First-principles data

MgAl6Si4C9 [C2/c] by HSEsol → unit-cell volume (Z = 8) 1726 Å³, volume per atom 10.79 Å³
yttrium gold tin sulfide (YAuSnS3) [Cmcm] by r2SCAN → unit-cell volume (Z = 4) 584.3 Å³
BaSrZr2O6 [P4/mmm] by rigid-ion Morse (force field) → volume of the conventional unit cell (10 atoms) 145.8 Å³
Sc4CS3 [R-3m] by r2SCAN → unit-cell volume (hexagonal axes, Z = 3) 395.5 Å³